First-principles data

Compound  Symmetry  Functional  Remark  Pugh's ductility index (B/G)  Longitudinal sound velocity [km/s]  S-wave velocity V_S [km/s]  Mean acoustic wave velocity [km/s]  Debye temperature θ_D [K]  Amorphous limit of the lattice thermal conductivity [W m⁻¹ K⁻¹]
ordered LaMg0.5Zn1.5Ag2  P-4m2  r²SCAN  metallic, and in good metals electrons carry most of the heat  4.34  3.54  1.49  1.68  180  0.47